{"formula": "interface between VFe and 4H-SiC(0001)", "xc": "r²SCAN with HSE06 band edges", "remark": "this method failed its lab check", "electron injection barrier [eV]": 1.04, "hole injection barrier [eV]": 2.10}
{"formula": "YGe3(001) (Cmcm)/RbHoS2(0001) (R-3m)", "xc": "r²SCAN+rVV10 with HSE06 band edges", "remark": "this method failed a lab check: a barrier's change between two metals on one substrate; 4f levels left out", "electron injection barrier [eV]": 2.88, "hole injection barrier [eV]": 0.27}
{"formula": "interface between Mg and H-terminated diamond(110)", "xc": "r²SCAN with HSE06 band edges", "remark": "this method failed its lab check", "electron injection barrier [eV]": 4.90, "hole injection barrier [eV]": 0.40}
{"formula": "CuPd(110) deposited on rutile-structured SnO2(110)", "xc": "r²SCAN+rVV10 with HSE06 band edges", "electron injection barrier [eV]": 0.11}
{"formula": "Fm-3m Co2FeAl(110) on Fm-3m CaF2(110), fit 2", "xc": "r²SCAN+rVV10 with HSE06 band edges", "remark": "this method failed a lab check: a barrier's change between two metals on one substrate", "electron injection barrier [eV]": 3.33, "hole injection barrier [eV]": 6.16}
{"formula": "monolayer SnSe on 1T-TaS2", "xc": "r²SCAN+rVV10 with HSE06 band edges", "remark": "this method failed a lab check: a barrier's change between two contacts, against spectra", "electron injection barrier [eV]": 1.45, "hole injection barrier [eV]": 0.0921}
{"formula": "P-6m2 MoP(10-11) on Fm-3m HfO2(111)", "xc": "r²SCAN+rVV10 with HSE06 band edges", "remark": "this method failed a lab check: a barrier's change between two metals on one substrate", "electron injection barrier [eV]": 1.74, "hole injection barrier [eV]": 3.70}
{"formula": "Li(110) (Im-3m)/ZnTe(110) (F-43m)", "xc": "r²SCAN+rVV10 with HSE06 band edges", "remark": "this method failed a lab check: a barrier's change between two metals on one substrate", "electron injection barrier [eV]": 0.815, "hole injection barrier [eV]": 1.22}